According to r2SCAN+D4, monoclinic Ag4C2S3O3 (Pm, No. 6) has a conventional cell volume (Z = 1) of 206.2 Å³.
At the DFT-PBEsol level, orthorhombic Na2CuP (Cmcm, No. 63) shows a conventional cell volume (Z = 4) of 307.9 Å³.
At the DFT-PBE level, monoclinic Ti2HfVO8 (Pm, No. 6) shows a conventional cell volume of 211.6 Å³ and a number of formula units Z of 1.
According to HISS, tetragonal Rh2PdSi2 (P4/mbm, No. 127) has a conventional cell volume of 130.6 Å³ and a number of atoms in the cell of 10.
At the r2SCANh level, monoclinic Ba4SrSn11O16 (Pm, No. 6) shows a conventional cell volume of 626.9 Å³ and a number of formula units Z of 1.
According to DFT-r2SCAN, orthorhombic Li2YInO4 (Imm2, No. 44) has a conventional cell volume of 187.5 Å³ and a number of atoms in the cell of 16.
At the DFT-PBEsol level, cubic Rb2NaIrCl6 (Fm-3m, No. 225) shows a conventional cell volume (Z = 4) of 1023 Å³ and a volume per atom of 25.58 Å³.
At the DFT-r2SCAN level, orthorhombic ZrAu2Al2 (Pbcm, No. 57) shows a conventional cell volume (20 atoms) of 350.6 Å³.
According to r2SCAN+rVV10, tetragonal Nb2OTe2 (P4/mmm, No. 123) has a conventional cell volume of 142.0 Å³ and a number of formula units Z of 1.
At the DFT-HSE06 level, tetragonal ordered Ge0.1Si0.9 (I-4, No. 82) shows a conventional cell volume of 1629 Å³, a number of atoms in the cell of 80 and a volume per atom of 20.36 Å³.
At the LDA+U level, cubic NaUO3 (Pm-3m, No. 221) shows a conventional cell volume (Z = 1) of 78.48 Å³.
At the GFN1-xTB (tight binding) level, trigonal In6PAs5 (P3m1, No. 156) shows a conventional cell volume (12 atoms) of 334.1 Å³ and a volume per atom of 27.84 Å³.
According to r2SCAN+rVV10, KInSnCl6 (P312) has a conventional cell volume of 274.0 Å³, a number of formula units Z of 1 and a volume per atom of 30.44 Å³.
At the DFT-r2SCAN level, monoclinic Ni2Pt8Ge (C2/m, No. 12) shows a conventional cell volume (Z = 2) of 321.6 Å³ and a volume per atom of 14.62 Å³.
According to PET-MAD-S 1.6 (machine-learned potential), CsNaH2I4 (I422) has a conventional cell volume of 587.5 Å³ and a number of formula units Z of 2.
According to MACE-MPA-0 (machine-learned potential), Ni3In2Sb (P6/mmm) has a conventional cell volume (6 atoms) of 105.1 Å³.
At the MS2 level, rock-salt MgS (Fm-3m) shows a conventional cell volume of 139.1 Å³ and a number of atoms in the cell of 8.
According to DFT-PBEsol, cubic Ti (Pm-3n, No. 223) has a conventional cell volume of 133.6 Å³ and a number of atoms in the cell of 8.
According to DFT-PBEsol, orthorhombic ZrSi3O8 (Pmmm, No. 47) has a conventional cell volume of 110.4 Å³ and a number of atoms in the cell of 12.
At the DFT-PBEsol level, NiAs-type MgSe shows a conventional cell volume of 81.24 Å³ and a number of atoms in the cell of 4.
At the DFT-r2SCAN level, monoclinic CuBS3 (P21/c, No. 14) shows a conventional cell volume (Z = 4) of 352.4 Å³.
According to Stillinger-Weber (force field), monoclinic Cd3Hg3TeS3Se2 (Cm, No. 8) has a conventional cell volume of 653.9 Å³ and a number of formula units Z of 2.
At the DFT-r2SCAN level, LaSrMg4 (F-43m) shows a conventional cell volume of 713.8 Å³ and a number of atoms in the cell of 24.
According to r2SCAN+rVV10, otavite (CdCO3) (R-3c, No. 167) has a conventional cell volume (hexagonal axes) of 339.9 Å³ and a number of atoms in the cell of 30.